formula  space group  functional  specific surface energy [J m-2]
Ag₂HgSnSeS₃(111̄)  Cm, #8  r²SCAN+rVV10  0.44